Calculated properties

r2SCAN+rVV10 gives YNaAs₄O₁₂ (C2/c) a volume of the conventional unit cell (Z = 4) of 949.7 Å³.
GGA-PBEsol gives the Pt-Co-Pd-Ni compound PtCo₂PdNi₄ (P-4m2) a volume of the conventional unit cell of 92.85 Å³ and a number of formula units Z of 1.
r²SCAN gives Au₄K₆BrCl (I4/mmm) a volume of the conventional unit cell of 720.1 Å³ and a number of atoms in the cell of 24.
r²SCAN predicts that monoclinic gallium oxide has a volume of the conventional unit cell (20 atoms) of 210.0 Å³ and a volume per atom of 10.50 Å³.
r2SCAN+SOC predicts that the Ba-Pt compound BaPt₃ (R-3m) has a volume of the conventional unit cell (hexagonal axes, Z = 3) of 295.5 Å³.
GGA-PBEsol predicts that lanthanum niobate (LaNbO₄) (P2₁) has a volume of the conventional unit cell (Z = 2) of 155.3 Å³.
MACE-MPA-0 (machine-learned potential) gives the hafnium niobium nitride Hf₂NbN (Cmmm) a volume of the conventional unit cell of 131.5 Å³ and a number of formula units Z of 2.
GGA-PBEsol predicts that the cobalt platinum nickel silicide CoPtNi₂Si₄ (Pm) has a volume of the conventional unit cell (Z = 1) of 100.6 Å³.
r²SCAN gives half-Heusler IrTaGe a volume of the conventional unit cell of 214.2 Å³, a number of atoms in the cell of 12 and a volume per atom of 17.85 Å³.
r2SCAN+rVV10 predicts that the potassium silver arsenide K₃Ag₃As₂ (R-3m) has a volume of the conventional unit cell (hexagonal axes) of 643.2 Å³, a number of atoms in the cell of 24 and a volume per atom of 26.80 Å³.
HSE06+D3 predicts that Hg₂PbSeS₂ (C2) has a volume of the conventional unit cell of 592.8 Å³ and a number of atoms in the cell of 24.
r²SCAN gives zinc hexafluorostannate (ZnSnF₆) (R-3) a volume of the conventional unit cell (hexagonal axes, 24 atoms) of 318.7 Å³.
GGA-PBEsol gives gallium arsenate (GaAsO₄) (Cmmm) a volume of the conventional unit cell (12 atoms) of 115.7 Å³ and a volume per atom of 9.640 Å³.
PET-OMat-S (machine-learned potential) predicts that Ba3Sr3Sn2S2 (P-4m2) has a volume of the conventional unit cell (10 atoms) of 403.1 Å³.
r²SCAN predicts that the lanthanum gold carbide LaAu₃C₃ (P2₁/m) has a volume of the conventional unit cell of 948.1 Å³ and a number of atoms in the cell of 56.
GGA-PBEsol predicts that the indium gallium aluminum nitride InGaAl₂N₄ (P-42m) has a volume of the conventional unit cell of 94.60 Å³ and a number of atoms in the cell of 8.
r²SCAN predicts that the copper tin sulfide CuSn₄S₈ (F-43m) has a volume of the conventional unit cell of 1157 Å³ and a number of formula units Z of 4.
r²SCAN gives KNaTeBr6 (P312) a volume of the conventional unit cell (9 atoms) of 329.4 Å³ and a volume per atom of 36.60 Å³.
HSE06+D3 predicts that YSbS₃ (Pnma) has a volume of the conventional unit cell (Z = 4) of 431.2 Å³.
r²SCAN gives the Ta-Mo-W compound Ta₃MoW₄ (Cmmm) a volume of the conventional unit cell (16 atoms) of 264.1 Å³.
GGA-PBEsol predicts that CdAgCu (Imma) has a volume of the conventional unit cell (12 atoms) of 196.6 Å³ and a volume per atom of 16.38 Å³.
GFN1-xTB (tight binding) predicts that In₄P₃Sb (R3m) has a volume of the conventional unit cell (hexagonal axes, 24 atoms) of 677.7 Å³ and a volume per atom of 28.24 Å³.
r²SCAN gives Mn₁₂Nb₁₂Ge₃Si₅B₄ (P-6) a volume of the conventional unit cell of 492.5 Å³ and a number of formula units Z of 1.
r²SCAN predicts that NbSiSb (P4/nmm) has a volume of the conventional unit cell of 109.7 Å³ and a number of formula units Z of 2.
rev-vdW-DF2 gives the lithium hydride Li₄H₃ (P-3m1) a volume of the conventional unit cell (Z = 1) of 67.34 Å³.
r²SCAN predicts that the La-Au-Al compound LaAu₄Al₄ (P4₂/nmc) has a volume of the conventional unit cell (18 atoms) of 348.7 Å³ and a volume per atom of 19.37 Å³.
rSCAN predicts that the cesium magnesium arsenide CsMg₄As₃ (P4/mmm) has a volume of the conventional unit cell of 216.1 Å³ and a number of atoms in the cell of 8.
EAM (force field) gives the Zr-Ti-Cu-Ag compound Zr₄Ti₄CuAg₃ (I4mm) (remark: doubtful: it relaxed to a cell whose proportions differ from the given one's by over 8%) a volume of the conventional unit cell of 451.0 Å³, a number of formula units Z of 2 and a volume per atom of 18.79 Å³.
DFT-LDA gives copper gallium diselenide (CuGaSe₂) (I4₁/amd) a volume of the conventional unit cell (16 atoms) of 276.9 Å³.
HSE gives the mercury zinc telluride HgZnTe₂ (R3m) a volume of the conventional unit cell (hexagonal axes, 12 atoms) of 385.3 Å³ and a volume per atom of 32.11 Å³.
GGA-PBEsol gives the yttrium beryllium silicide YBeSi (P6₃/mmc) a volume of the conventional unit cell of 204.2 Å³ and a number of formula units Z of 4.
AM05 predicts that the Ba-Ag-Al compound BaAgAl₂ (R-3m) has a volume of the conventional unit cell (hexagonal axes) of 313.0 Å³ and a number of formula units Z of 3.